First-principles data

Crystal  Symmetry  Case  Theory  Remark  Surface formation energy [J m-2]
B2 CoAl(110)  Pm-3m, cubic  film thickness 10.0 Å  PET-OMat-S (machine-learned potential)  -  2.09
w-BN(11-20)  -  film thickness 12.7 Å  r2SCAN  doubtful: it includes the strain energy of another functional's geometry  2.39